Computed values

ordered ZrS0.5Se1.5 (space group Pmm2) by rVV10 => unit cell volume (12 atoms) 303.0 Å³, volume per atom 25.25 Å³
NiSi2O5 (space group Pbcm) by r2SCAN+U => cell volume (Z = 4) 376.3 Å³
Zr4O4Te3S (space group Cm) by r2SCAN+D3(BJ) => unit cell volume 452.1 Å³, number of formula units Z 2
PdAgNiSn2 (space group P3m1) by SevenNet-0 (machine-learned potential) => unit-cell volume 94.94 Å³, number of atoms in the cell 5
lanthanum yttrium tin oxide La2YSnO (space group P4/mmm) by r²SCAN => volume of the unit cell (5 atoms) 123.7 Å³
intermetallic Ti6PdAu (space group Pm-3) by GGA-PBEsol => unit-cell volume (Z = 1) 126.4 Å³, volume per atom 15.80 Å³
magnesium vanadium oxide Mg3V2O5 (space group C2/m) by r2SCAN+U => conventional cell volume 384.0 Å³, number of formula units Z 4
cobalt germanide CoGe (space group Pnma) by SevenNet-l3i5 (machine-learned potential) => unit cell volume 106.8 Å³, number of formula units Z 4
CaSbO2Cl (space group P21/m) by PBEsol+D3(BJ) => unit-cell volume (10 atoms) 178.7 Å³
ordered Rb0.5Li0.5Sn (space group P-1) by r2SCAN+rVV10 => conventional cell volume 1045 Å³, number of atoms in the cell 32
intermetallic CuAl5 (space group Pmmm) by MACE-MPA-0 (machine-learned potential) => volume of the conventional unit cell 93.28 Å³, number of formula units Z 1
intermetallic V3W6Mo2 (space group C2/m) by HSE => cell volume (Z = 2) 329.5 Å³
intermetallic TiAl (space group P21/m) by r2SCAN+rVV10+SOC => volume of the conventional unit cell (Z = 2) 63.73 Å³
scandium lutetium oxide ScLuO3 (space group R-3c) by GGA-PBEsol => unit cell volume (hexagonal axes) 394.8 Å³, number of formula units Z 6, volume per atom 13.16 Å³
intermetallic Tb5Zn4In (space group P4/mmm) by r²SCAN => unit cell volume (Z = 1) 233.5 Å³
Sn3SSe2 (space group C2/m) by SOGGA => unit cell volume 299.6 Å³, number of formula units Z 2, volume per atom 24.97 Å³
CdRh2O4 (space group Fd-3m) by GGA-PBEsol => volume of the unit cell 674.1 Å³, number of formula units Z 8, volume per atom 12.04 Å³
potassium telluride K2Te3 (space group Pnma) by r2SCAN+rVV10 => unit cell volume 735.8 Å³, number of formula units Z 4
NaCl-type CsH by r²SCAN => unit cell volume 259.9 Å³, number of atoms in the cell 8
LiNaGeTeO6 (space group R3) by MACE-MPA-0 (machine-learned potential) => volume of the conventional unit cell (hexagonal axes, Z = 3) 374.7 Å³
GeSb2S4 (space group R3m) by DFT-LDA => cell volume V (hexagonal axes) 453.2 Å³, number of formula units Z 3
Hf2ZrSiO8 (space group Pmmm) by GGA-PBE => cell volume V 141.8 Å³, number of atoms in the cell 12, volume per atom 11.81 Å³
tin oxide SnO2 (space group P3221) by MACE-MPA-0 (machine-learned potential) => conventional cell volume 174.2 Å³, number of formula units Z 3
CaAu2Ag2 (space group I4/mmm) by MS-B86bl => volume of the conventional unit cell 214.4 Å³, number of formula units Z 2, volume per atom 21.44 Å³